Calculated properties

| compound | symmetry | functional | result |
|---|---|---|---|
| RbLiOsCl6 | P312 | r²SCAN+rVV10 | NN Os–Cl separation 2.34 Å; NN Li–Cl separation 2.51 Å; NN Rb–Cl separation 3.23 Å |
| TlCuPaTe4 | P21/m | r²SCAN+rVV10 | NN Cu–Te separation 2.52 Å; NN Pa–Te separation 2.98 Å; NN Tl–Te separation 3.37 Å |
| C6H12N2O5S | P-1 | r²SCAN+rVV10 | NN H–O separation 0.97 Å; NN H–N separation 1.04 Å; NN C–H separation 1.08 Å; NN C–N separation 1.34 Å; NN O–S separation 1.48 Å |
| Zn2Ga2Al3 | P-1 | DFT (r2SCAN) | shortest Zn–Zn bond length 2.60 Å; shortest Ga–Ga bond length 2.67 Å; NN Ga–Al separation 2.68 Å; NN Zn–Al separation 2.68 Å |
| V4WMn | P2/m | DFT (r2SCAN) | shortest V–V bond length 2.54 Å; NN V–Mn separation 2.55 Å; NN V–W separation 2.59 Å |
| Sr2Au3Ga4Al | P-4m2 | DFT (r2SCAN) | NN Au–Ga separation 2.58 Å; NN Ga–Al separation 2.65 Å; NN Sr–Ga separation 3.35 Å |
| Y2Mg3Ag | Pmm2 | DFT (r2SCAN) | NN Mg–Ag separation 2.86 Å; shortest Mg–Mg bond length 2.91 Å; NN Y–Ag separation 3.23 Å; NN Y–Mg separation 3.24 Å |
| NiP4O11 | P-1 | r²SCAN+U | NN P–O separation 1.45 Å; NN Ni–O separation 1.98 Å |
| Y2P4O13 | C222_1 | DFT (r2SCAN) | NN P–O separation 1.49 Å; NN Y–O separation 2.21 Å |
| V2NiCu | P4/mmm | DFT (r2SCAN) | shortest Cu–Cu bond length 2.53 Å; shortest Ni–Ni bond length 2.53 Å; shortest V–V bond length 2.53 Å |
| Li6MnFe2O6 | C2/m | r²SCAN+U | NN Li–O separation 1.90 Å; NN Fe–O separation 2.06 Å; NN Mn–O separation 2.12 Å |